{"compound": "trigonal BiTaBaO6", "space_group": "P312", "method": "r²SCAN0+SOC", "volume of the conventional unit cell (Z = 1) [Å³]": 146.7, "volume per atom [Å³]": 16.30}
{"compound": "CaPd2P2", "space_group": "P4/mmm", "method": "PBEsol", "unit cell volume [Å³]": 82.39, "number of formula units Z": 1}
{"compound": "hexagonal Ni2SbTe2", "space_group": "P63/mmc", "method": "r²SCAN+rVV10", "cell volume V [Å³]": 208.3, "number of formula units Z": 2}
{"compound": "orthorhombic Cu6HfSc", "space_group": "Pmm2", "method": "r²SCAN", "volume of the conventional unit cell (Z = 1) [Å³]": 111.0}